crystal	symmetry	functional	result
AcZnPa2N5	I4/mcm, tetragonal	DFT-r2SCAN	electron DOS effective mass 1.1 m_0; effective density of states at the conduction band edge at 300 K 3.1e+19 cm⁻³; energy separation to the next conduction band 0.70 eV; hole effective mass mp* 0.73 m_0; density-of-states mass md* for holes 1.2 m_0; effective density of states for holes at T = 300 K 3.2e+19 cm⁻³
Pb3Se2Br2	C2/m, monoclinic	r2SCAN+rVV10	electron DOS effective mass 0.47 m_0; effective density of states at the conduction band edge at 300 K 8.2e+18 cm⁻³; energy separation to the next conduction band 0.71 eV; hole effective mass mp* 0.51 m_0; density-of-states mass md* for holes 1.1 m_0; effective density of states for holes at T = 300 K 3e+19 cm⁻³
Hf3Pt4Bi4	I-42m	DFT-r2SCAN	electron DOS effective mass 0.29 m_0; effective density of states at the conduction band edge at 300 K 4e+18 cm⁻³; energy separation to the next conduction band 0.68 eV; hole effective mass mp* 0.43 m_0; density-of-states mass md* for holes 1.5 m_0; effective density of states for holes at T = 300 K 4.6e+19 cm⁻³
alpha-cadmium uranate	-	DFT-r2SCAN	electron DOS effective mass 14 m_0; effective density of states at the conduction band edge at 300 K 1.3e+21 cm⁻³; energy separation to the next conduction band 0.15 eV; hole effective mass mp* 1.6 m_0; density-of-states mass md* for holes 6.7 m_0; effective density of states for holes at T = 300 K 4.4e+20 cm⁻³
K3OsO4(OH)2	P21/m, monoclinic	DFT-r2SCAN	electron DOS effective mass 12 m_0; effective density of states at the conduction band edge at 300 K 9.9e+20 cm⁻³; ΔE to next CB (same spin) 0.00 eV; separation between Ec↑ and Ec↓ 0.16 eV; hole effective mass mp* 13 m_0; density-of-states mass md* for holes 7.4 m_0
Li2CeMgSe4	P2/m, monoclinic	DFT-r2SCAN	electron DOS effective mass 40 m_0; effective density of states at the conduction band edge at 300 K 6.4e+21 cm⁻³; energy separation to the next conduction band 0.00 eV; hole effective mass mp* 0.94 m_0; density-of-states mass md* for holes 2.1 m_0; effective density of states for holes at T = 300 K 7.9e+19 cm⁻³
CsRb3Mg2Sn2	Pm, monoclinic	DFT-r2SCAN	electron DOS effective mass 0.29 m_0; effective density of states at the conduction band edge at 300 K 3.8e+18 cm⁻³; energy separation to the next conduction band 0.13 eV; hole effective mass mp* 1.8 m_0; density-of-states mass md* for holes 2.8 m_0; effective density of states for holes at T = 300 K 1.2e+20 cm⁻³
K3BiNp2Se6	C2/m, monoclinic	r2SCAN+rVV10	electron DOS effective mass 5.2 m_0; effective density of states at the conduction band edge at 300 K 2.9e+20 cm⁻³; ΔE to next CB (same spin) 0.00 eV; hole effective mass mp* 11 m_0; density-of-states mass md* for holes 13 m_0; effective density of states for holes at T = 300 K 1.2e+21 cm⁻³
RbIrTeO6	P312, trigonal	DFT-r2SCAN	electron DOS effective mass 28 m_0; effective density of states at the conduction band edge at 300 K 3.8e+21 cm⁻³; ΔE to next CB (same spin) 0.00 eV; hole effective mass mp* 2.1 m_0; density-of-states mass md* for holes 4.2 m_0; effective density of states for holes at T = 300 K 2.2e+20 cm⁻³
RbCdSbF6	P3, trigonal	DFT-r2SCAN	electron DOS effective mass 4.0 m_0; effective density of states at the conduction band edge at 300 K 2e+20 cm⁻³; energy separation to the next conduction band 1.11 eV; hole effective mass mp* 7.9 m_0; density-of-states mass md* for holes 14 m_0; effective density of states for holes at T = 300 K 1.3e+21 cm⁻³
BaCrThN4	P21/m, monoclinic	DFT-r2SCAN	electron DOS effective mass 3.3 m_0; effective density of states at the conduction band edge at 300 K 1.5e+20 cm⁻³; energy separation to the next conduction band 0.28 eV; hole effective mass mp* 2.1 m_0; density-of-states mass md* for holes 6.0 m_0; effective density of states for holes at T = 300 K 3.7e+20 cm⁻³
TcI3Br	P21/m	r2SCAN+rVV10	electron DOS effective mass 5.6 m_0; effective density of states at the conduction band edge at 300 K 3.3e+20 cm⁻³; ΔE to next CB (same spin) 0.13 eV; hole effective mass mp* 1.7 m_0; density-of-states mass md* for holes 1.8 m_0; effective density of states for holes at T = 300 K 5.9e+19 cm⁻³
AgInSnSe4	I-4	r2SCAN+rVV10	electron DOS effective mass 0.14 m_0; effective density of states at the conduction band edge at 300 K 1.3e+18 cm⁻³; energy separation to the next conduction band 1.57 eV; hole effective mass mp* 0.80 m_0; density-of-states mass md* for holes 2.0 m_0; effective density of states for holes at T = 300 K 6.9e+19 cm⁻³
LiTlPuBr6	P-31c, trigonal	r2SCAN+rVV10	electron DOS effective mass 15 m_0; effective density of states at the conduction band edge at 300 K 1.5e+21 cm⁻³; ΔE to next CB (same spin) 0.00 eV; separation between Ec↑ and Ec↓ 1.17 eV; hole effective mass mp* 1.0 m_0; density-of-states mass md* for holes 0.62 m_0
Cs4PtAs2	R-3m, rhombohedral	r2SCAN+rVV10	electron DOS effective mass 1.9 m_0; effective density of states at the conduction band edge at 300 K 6.5e+19 cm⁻³; ΔE to next CB (same spin) 0.13 eV; hole effective mass mp* 4.4 m_0; density-of-states mass md* for holes 5.0 m_0; effective density of states for holes at T = 300 K 2.8e+20 cm⁻³
Mg2Ge2As3P	C2	DFT-r2SCAN	electron DOS effective mass 0.21 m_0; effective density of states at the conduction band edge at 300 K 2.4e+18 cm⁻³; energy separation to the next conduction band 0.05 eV; hole effective mass mp* 0.40 m_0; density-of-states mass md* for holes 0.41 m_0; effective density of states for holes at T = 300 K 6.7e+18 cm⁻³